Computed values

Zr6Pd7Al16 in Fm-3m / r²SCAN+rVV10 / net magnetization: 0.00 Bohr magnetons per atom
PbInGaF6 in P312 / r2SCAN / average Bader charge of Pb: 1.61 e / average Bader charge of In: 0.98 e / average Bader charge of Ga: 2.18 e / average Bader charge of F: -0.79 e
CaZnOS in Cmc21 / r2SCAN / E_hull: 24 meV atom⁻¹ / cohesive energy: 4.41 eV/atom / density: 3.62 g/cc [experimental value: CaZnOS (hexagonal, P63mc): density 3.66 g/cm³ (calculated from lattice parameters)]
wurtzite CdSe in P63mc, interstitial H, in the growth that favours it most / r²SCAN+rVV10 with HSE06 band edges (remark: further charges may be stable) / formation energy ΔEf with the Fermi level at the center of the bandgap: 1.47 eV
Mo3Pd25In4 in P4mm / r2SCAN / cell volume per atom: 15.4 A^3/atom
FeBe3 in P4/mmm, +1.6% [110] uniaxial strain, lateral dimensions fixed / r²SCAN-L (remark: not the ground state; doubtful: it relaxed to a cell whose proportions differ from the given one's by over 8%) / density of states within about 0.4 eV of the Fermi energy: 0.389 states/eV per atom / maximum site-projected spin moment: 1.511 μB / strain-induced change in total energy: 2.054 meV atom⁻¹ / axial stress under uniaxial loading (tensile positive): 4.450 GPa
SrCa2Ga2 in P4/mbm, neutral Ga vacancy defect (Vac(Ga)), 30-atom supercell, referenced to the pure elements / PET-MAD-S 1.6 (machine-learned potential) / defect formation energy: 1.21 eV
AlB2-type HfB2 in P6/mmm / optB88-vdW / density of states within about 0.2 eV of the Fermi energy: 0.105 states/eV per atom
wurtzite InAs in P63mc, uniaxial strain ε = -1.6% along [0001] / LAK / strain-induced change in total energy: 2.940 meV atom⁻¹ / axial stress under uniaxial loading (tensile positive): -1.754 GPa
Mg7In5 in C2/m / r2SCAN / perceptual lightness L*: 95 / CIE a*: 0.00 / CIELAB yellow-blue coordinate b*: 0.00 / chroma C*: 0.00
CaAl4S7 in Pmn21 / r2SCAN / electric field gradient Vzz at Ca: -0.43 ×10²¹ V/m² / quadrupole asymmetry parameter for calcium: 0.63 / absolute value of eQV_zz/h at the calcium nucleus: 0.420 MHz / maximum calcium nuclear quadrupole resonance (NQR) frequency: 0.086 MHz
CsRbSr2P2 in P4mm / r2SCAN / hole effective mass (harmonic mean over directions): 0.796 m_e